{"formula": "Pr4SiSe3", "sg": "I4/mmm", "xc": "r2SCAN+rVV10", "ratio of the second-largest to the largest principal plasma energy": 1, "total solar absorptance of a smooth, flat surface [%]": 57, "visible light transmission (VLT) at 10 nm film thickness [%]": 52, "plasmonic figure of merit −ε′/ε″ at 633 nm": 0.00, "R(633 nm) [%]": 31, "reflectance contrast between polarisations at 633 nm [points]": 2}
{"formula": "SnGeSbP", "sg": "P4mm", "xc": "DFT-r2SCAN", "ratio of the second-largest to the largest principal plasma energy": 1, "total solar absorptance of a smooth, flat surface [%]": 32, "plasmonic figure of merit −ε′/ε″ at 1064 nm": 0.82, "R(1064 nm) [%]": 70, "reflectance contrast between polarisations at 1064 nm [points]": 40}
{"formula": "Hf2Te", "sg": "C2/m", "xc": "r2SCAN+rVV10", "ratio of the second-largest to the largest principal plasma energy": 0.62, "total solar absorptance of a smooth, flat surface [%]": 51, "visible light transmission (VLT) at 200 nm film thickness [%]": 0.00, "plasmonic figure of merit −ε′/ε″ at 555 nm": 0.00, "R(555 nm) [%]": 46, "reflectance contrast between polarisations at 555 nm [points]": 2}
{"formula": "ScTi₂N₂", "sg": "Immm", "xc": "DFT-r2SCAN", "ratio of the second-largest to the largest principal plasma energy": 0.89, "total solar absorptance of a smooth, flat surface [%]": 50, "visible light transmission (VLT) at 10 nm film thickness [%]": 33, "plasmonic figure of merit −ε′/ε″ at 633 nm": 0.00, "R(633 nm) [%]": 44, "reflectance contrast between polarisations at 633 nm [points]": 17}
{"formula": "CaMgAl", "sg": "Imma", "xc": "DFT-r2SCAN", "ratio of the second-largest to the largest principal plasma energy": 0.77, "total solar absorptance of a smooth, flat surface [%]": 30, "visible light transmission (VLT) at 10 nm film thickness [%]": 33, "plasmonic figure of merit −ε′/ε″ at 633 nm": 0.81, "R(633 nm) [%]": 70, "reflectance contrast between polarisations at 633 nm [points]": 11}
{"formula": "SrCa₄Ir", "sg": "I4/m", "xc": "DFT-r2SCAN", "ratio of the second-largest to the largest principal plasma energy": 0.87, "total solar absorptance of a smooth, flat surface [%]": 39, "visible light transmission (VLT) at 10 nm film thickness [%]": 55, "plasmonic figure of merit −ε′/ε″ at 633 nm": 0.92, "R(633 nm) [%]": 62, "reflectance contrast between polarisations at 633 nm [points]": 3}
{"formula": "CuAl₄", "sg": "P4/nmm", "xc": "DFT-r2SCAN", "ratio of the second-largest to the largest principal plasma energy": 1, "total solar absorptance of a smooth, flat surface [%]": 19, "visible light transmission (VLT) at 10 nm film thickness [%]": 14, "plasmonic figure of merit −ε′/ε″ at 350 nm": 1.42, "R(350 nm) [%]": 76, "reflectance contrast between polarisations at 350 nm [points]": 0}
{"formula": "Zr₉S₂", "sg": "P2₁/c", "xc": "DFT-r2SCAN", "ratio of the second-largest to the largest principal plasma energy": 0.93, "total solar absorptance of a smooth, flat surface [%]": 40, "visible light transmission (VLT) at 10 nm film thickness [%]": 20, "plasmonic figure of merit −ε′/ε″ at 633 nm": 0.04, "R(633 nm) [%]": 58, "reflectance contrast between polarisations at 633 nm [points]": 2}
{"formula": "Heusler Co₂HfSn", "xc": "DFT-r2SCAN", "ratio of the second-largest to the largest principal plasma energy": 1, "total solar absorptance of a smooth, flat surface [%]": 55, "visible light transmission (VLT) at 200 nm film thickness [%]": 0.00, "plasmonic figure of merit −ε′/ε″ at 555 nm": 0.00, "R(555 nm) [%]": 52, "reflectance contrast between polarisations at 555 nm [points]": 0}
{"formula": "Ti₉O₂N₄", "sg": "P3̄c1", "xc": "DFT-r2SCAN", "ratio of the second-largest to the largest principal plasma energy": 0.91, "total solar absorptance of a smooth, flat surface [%]": 46, "visible light transmission (VLT) at 200 nm film thickness [%]": 0.00, "plasmonic figure of merit −ε′/ε″ at 555 nm": 0.00, "R(555 nm) [%]": 49, "reflectance contrast between polarisations at 555 nm [points]": 4}